DFT results

* Sr12P5N2 in C2/m: r²SCAN+rVV10 number of electrons outside the atoms per formula unit 0.19
* ScHf4In in Cmmm: r2SCAN meta-GGA number of electrons outside the atoms per formula unit 0.25
* Y6Ag2N in P21/c: r2SCAN meta-GGA number of electrons outside the atoms per formula unit 0.66
* Ba8Sr2Au in C2/m: r2SCAN meta-GGA number of electrons outside the atoms per formula unit 0.30
* ScHf3Cu2 in P4mm: r2SCAN meta-GGA number of electrons outside the atoms per formula unit 0.25
* Y5Ag2Bi in I4/mcm: r2SCAN meta-GGA number of electrons outside the atoms per formula unit 0.33
* Y6IrCu2 in Immm: r2SCAN meta-GGA number of electrons outside the atoms per formula unit 0.35